| compound | symmetry | system | method | remark | energy of defect formation with the Fermi level at the gap centre [eV] |
|---|---|---|---|---|---|
| orthorhombic magnesium silicon phosphide | #33 | point defect Al_Si, at the chemical potential limit most favorable to the defect | r2SCAN with HSE06 band edges | further charges may be stable | 0.43 |